First-principles data

crystal & space group & method & result \\
\hline
KSr₂AcS₄ (potassium strontium actinium sulfide) & P2/m & r2SCAN+rVV10 & centre of gravity of the occupied S 3p states with respect to the top of the valence band -1.27 eV \\
MnSn₅Se₆ (manganese tin selenide) & C2/m & r2SCAN+rVV10 & centre of gravity of the occupied Se 4p states with respect to the top of the valence band -3.49 eV \\
CsYCuBr₅ (cesium yttrium copper bromide) & C2/c & r2SCAN+rVV10 & centre of gravity of the occupied Br 4p states with respect to the top of the valence band -3.17 eV \\
BaAgScSe₂S & Cmcm & DFT-r2SCAN & centre of gravity of the occupied Se 4p states with respect to the top of the valence band -2.31 eV; number of electrons in occupied 3p states per S atom 5.1; centre of gravity of the occupied S 3p states with respect to the top of the valence band -2.95 eV \\
LaAsTe & Pnma & r2SCAN+rVV10 & centre of gravity of the occupied As 4p states with respect to the top of the valence band -2.57 eV; number of electrons in occupied 5s states per Te atom 1.6; centre of gravity of the occupied Te 5s states with respect to the top of the valence band -10.72 eV; number of electrons in occupied 5p states per Te atom 4.4; centre of gravity of the occupied Te 5p states with respect to the top of the valence band -2.32 eV \\
AgIn₅Te₈ (silver indium telluride) & C2 & r2SCAN+rVV10 & centre of gravity of the occupied Te 5s states with respect to the top of the valence band -11.08 eV; number of electrons in occupied 5p states per Te atom 4.3; centre of gravity of the occupied Te 5p states with respect to the top of the valence band -2.54 eV \\
K₂SbCl₅ & P2₁/c & r2SCAN+rVV10 & centre of gravity of the occupied Cl 3p states with respect to the top of the valence band -1.82 eV \\
GeV₄Se₄S₄ & F-43m & DFT-r2SCAN & centre of gravity of the occupied Se 4p states with respect to the top of the valence band -3.29 eV; number of electrons in occupied 3p states per S atom 4.5; centre of gravity of the occupied S 3p states with respect to the top of the valence band -3.32 eV \\
HgGeS & P3m1 & r2SCAN+rVV10 & centre of gravity of the occupied S 3p states with respect to the top of the valence band -3.68 eV \\
Tl₃TbEr₂Se₆ (thallium terbium erbium selenide) & C2/m & r2SCAN+rVV10 & centre of gravity of the occupied Se 4p states with respect to the top of the valence band -2.76 eV \\
TlCuZn2Br6 & C2/c & r2SCAN+rVV10 & centre of gravity of the occupied Zn 3d states with respect to the top of the valence band -7.10 eV; number of electrons in occupied 4p states per Br atom 5.6; centre of gravity of the occupied Br 4p states with respect to the top of the valence band -3.17 eV \\
Tl₃VBr₆ (thallium vanadium bromide) & P2₁/c & r2SCAN+U+rVV10 & centre of gravity of the occupied Br 4p states with respect to the top of the valence band -2.04 eV \\
Cs₂ThIBr₅ & I4mm & r2SCAN+rVV10 & centre of gravity of the occupied I 5p states with respect to the top of the valence band -0.76 eV; number of electrons in occupied 4p states per Br atom 5.4; centre of gravity of the occupied Br 4p states with respect to the top of the valence band -1.52 eV \\
Y₂AgAuS₄ (yttrium silver gold sulfide) & P-6m2 & r2SCAN+rVV10 & centre of gravity of the occupied S 3p states with respect to the top of the valence band -2.36 eV \\
Na₂PuTe₃ (sodium plutonium telluride) & C2/m & r2SCAN+rVV10 & centre of gravity of the occupied Te 5p states with respect to the top of the valence band -1.38 eV \\
Cs₃Ca₂PaTe₆ (cesium calcium protactinium telluride) & C2/m & r2SCAN+rVV10 & centre of gravity of the occupied Te 5s states with respect to the top of the valence band -9.59 eV; number of electrons in occupied 5p states per Te atom 4.9; centre of gravity of the occupied Te 5p states with respect to the top of the valence band -1.04 eV \\